Compound, Space group, Case, Method, Remark, Computed E_g [eV], experimental value
GaIn₄P₂As₃, Imm2, -, HISS, -, 1.3, -
Zr2Sn, P4/nmm, "(100) surface, 6.1 Å film", r2SCAN+rVV10, -, 0.0, -
PuFePH, P4/nmm, -, HSE, -, 0.0, -
Sr₂ScCrO₆, C2/m, -, HSE, -, 1.4, -
cubic GaN, -, -, LDA, -, 1.9, "band gap = 3.3 eV (zincblende, low temperature)"
NbCrB₄, P6/mmm, -, r²SCAN, -, 0.0, -
Mg₂Ga₃AlO₈, R3m, (0001) plane strained biaxially by -2.25%, DD-r2SCANH, -, 6.8, -
Na₂MnSiSe₄, P4̄, -, evGW0@r2SCAN, -, 3.3, -
Rb₄Pa₃NpS₁₂, Im3̄m, -, HSE, "HSE06's gap comes out well under the semilocal one, so its electrons may have settled in another state", 0.0, -
K₂UOSe₃, Immm, -, HSE, -, 1.2, -
Rb₂KZrOF₅, I4mm, -, HSE, -, 6.3, -
Fe4Rh5Pd2, C2/m, -, r²SCAN, -, 0.0, -